Simulation summary

full matrix elements in PBEsol, on HSE06's bands gives SnSe2 (R-3m) a μn computed using full matrix elements of 140 cm²/Vs.